Crystal, Space group, Theory, Remark, Result
monoclinic Mo2SbS2, P2_1/m, PBE, -, volume of the unit cell (Z = 2) 193.4 Å³; volume per atom 19.34 Å³
cubic TiCrRuSi, F-43m, r²SCAN, -, volume of the unit cell (16 atoms) 210.6 Å³
ZrTaMo2Ge2, P4mm, r²SCAN, -, volume of the unit cell 101.2 Å³; number of atoms in the cell 6
tetragonal Rh3Ga, I4/mmm, r²SCAN, -, volume of the unit cell (8 atoms) 109.9 Å³
trigonal Sr3S2Te, P-3m1, PBEsol, -, volume of the unit cell 176.9 Å³; number of atoms in the cell 6
tetragonal EuFeCoP2, I-4m2, PBEsol, -, volume of the unit cell (10 atoms) 145.8 Å³
monoclinic Hf2Zr4B3C, C2, PET-OMAD-S (machine-learned potential), -, volume of the unit cell (Z = 2) 325.9 Å³
monoclinic Hg2MoTe2O8, C2/c, HSE06, -, volume of the unit cell 1294 Å³; number of atoms in the cell 52; volume per atom 24.89 Å³
rhombohedral ZnIrBr6, R-3, PBEsol, -, volume of the unit cell (hexagonal axes) 581.6 Å³; number of formula units Z 3; volume per atom 24.23 Å³
tetragonal HfCoAl5, P4/mmm, BEEF-vdW, -, volume of the unit cell 112.4 Å³; number of atoms in the cell 7; volume per atom 16.06 Å³
C4H7I2NSe2, Cc, SevenNet-l3i5 (machine-learned potential), -, volume of the unit cell (64 atoms) 1229 Å³; volume per atom 19.21 Å³
Fr2MoCuI6, Fm-3m, BEEF-vdW, not the ground state, volume of the unit cell (Z = 4) 1627 Å³; volume per atom 40.68 Å³